Ta<sub>2</sub>MoCo<sub>9</sub> (space group R3m)
functional: revTPSS
density of states within about 0.4 eV of the Fermi level: 0.906 states/eV per atom

Ba<sub>2</sub>SrO<sub>3</sub> (102) (space group Fddd), BaSrO<sub>2</sub> termination above Ba<sub>2</sub>O<sub>2</sub>
functional: r²SCAN
outer atoms move out from slab middle (O): -0.13 Å
outer atoms move out from slab middle (Ba): 0.03 Å
outer atoms move out from slab middle (Sr): -0.13 Å